- I2NZr2 [#164]: rev-vdW-DF2 calculated band gap of the free-standing monolayer 0.00 eV